Task: estimate the optB88-vdW result for ZrPtGa [P63/mmc].
Answer: unit cell volume (Z = 2) 104.3 Å³ and volume per atom 17.38 Å³

Task: estimate the PET-OMAD-S (machine-learned potential) result for BaZnAsF [P4/nmm].
Answer: cell volume V 166.7 Å³ and number of formula units Z 2

Task: estimate the PBEsol result for MgHfN2 [I41/amd].
Answer: conventional cell volume 177.5 Å³ and number of atoms in the cell 16

Q: What does rVV10 give for C6H4Br2O2S [Pc]?
A: The unit-cell volume (30 atoms) is 397.8 Å³.

Q: What does r²SCAN give for BaIr5B3 [P-6m2]?
A: The unit cell volume (Z = 3) is 404.2 Å³.

Task: estimate the vdW-DF-cx result for TaNbC2 [P4/mmm].
Answer: unit cell volume 44.48 Å³ and number of formula units Z 1

Task: estimate the LDA result for Pb4C3Ge [R3m].
Answer: volume of the unit cell (hexagonal axes) 475.7 Å³, number of atoms in the cell 24 and volume per atom 19.82 Å³

Q: What does PBEsol give for W2CoNi [P4/mmm] (remark: not the ground state)?
A: The conventional cell volume (4 atoms) is 51.99 Å³ and the volume per atom is 13.00 Å³.

Task: estimate the r²SCAN result for Ba2ScPt4Ga3 [P-4m2].
Answer: conventional cell volume 216.4 Å³ and number of atoms in the cell 10

Task: estimate the r²SCAN result for Cs3Al3OSe4S [P-1].
Answer: unit cell volume (24 atoms) 789.8 Å³

Q: What does r²SCAN give for CrFeCo2N4 [Cm]?
A: The volume of the unit cell is 152.8 Å³, the number of formula units Z is 2 and the volume per atom is 9.550 Å³.

Task: estimate the PET-MAD-S 1.6 (machine-learned potential) result for RuAl [P-6m2].
Answer: unit cell volume 27.82 Å³ and number of formula units Z 1

Q: What does PBEsol give for AlVO4 [Cmcm]?
A: The unit cell volume (Z = 4) is 259.2 Å³.

Task: estimate the r²SCAN result for Ni2Pt [Immm].
Answer: unit cell volume 73.86 Å³, number of atoms in the cell 6 and volume per atom 12.31 Å³

Task: estimate the r²SCAN result for ScMnCo [P4122].
Answer: unit cell volume (12 atoms) 180.7 Å³

Q: What does r²SCAN give for Lu4In2O [I4/mmm]?
A: The cell volume V (Z = 2) is 324.8 Å³ and the volume per atom is 23.20 Å³.

Q: What does PBEsol give for cubic CdTe?
A: The volume of the unit cell is 273.8 Å³, the number of atoms in the cell is 8 and the volume per atom is 34.23 Å³.

Task: estimate the r2SCAN+rVV10 result for SrCuIO6 [R3].
Answer: unit cell volume (hexagonal axes) 754.9 Å³ and number of atoms in the cell 54

Q: What does PET-OMATPES (a learned potential that was trained on r2SCAN), at its own relaxed structure and not DFT's give for alpha-MnSO4?
A: The unit cell volume is 286.6 Å³ and the number of formula units Z is 4.

Q: What does PBE+rVV10L give for γ-MoC [P-6m2]?
A: The unit cell volume is 20.67 Å³ and the number of formula units Z is 1.

Task: estimate the r²SCAN result for CaCu2(P2O7)2 [P-1].
Answer: volume of the conventional unit cell (Z = 2) 528.8 Å³

Task: estimate the r2SCAN+D3(BJ) result for Hf2SeTe3 [Pm].
Answer: unit cell volume (6 atoms) 177.7 Å³

Task: estimate the r²SCAN result for Mn2Fe3Al3 [C2/m].
Answer: unit cell volume (Z = 2) 204.0 Å³

Q: What does r²SCAN give for Sr3La2As4 [R-3m]?
A: The unit-cell volume (hexagonal axes) is 869.9 Å³, the number of atoms in the cell is 27 and the volume per atom is 32.22 Å³.